{"compound": "WRhCu₄", "space_group": "F4̄3m, #216", "method": "SCAN", "unit cell volume (24 atoms) [Å³]": 292.2}
{"compound": "orthorhombic SnSe", "space_group": "Pnma, #62", "method": "DFT-LDA", "unit cell volume (8 atoms) [Å³]": 201.0}
{"compound": "TaNb2MoW12", "space_group": "Fmmm", "method": "DFT (PBEsol)", "unit cell volume (64 atoms) [Å³]": 1021}
{"compound": "PbFCl-type ZrOS", "method": "PBEsol+U", "unit cell volume (6 atoms) [Å³]": 80.54}
{"compound": "Na₄BaP₂", "space_group": "R3̄m, #166", "method": "PET-MAD-S 1.6 (machine-learned potential)", "cell volume V (hexagonal axes, 21 atoms) [Å³]": 530.2, "volume per atom [Å³]": 25.25}
{"compound": "Pb4HgSTe4", "space_group": "I4mm", "method": "r2SCAN+rVV10", "volume of the unit cell (20 atoms) [Å³]": 630.9}
{"compound": "BiCoPa2O8", "space_group": "I-4", "method": "r2SCAN+U", "unit-cell volume (24 atoms) [Å³]": 313.4, "volume per atom [Å³]": 13.06}
{"compound": "Cr₃MnB₄", "space_group": "Pmm2, #25", "method": "DFT (PBE)", "cell volume V (8 atoms) [Å³]": 66.72, "volume per atom [Å³]": 8.340}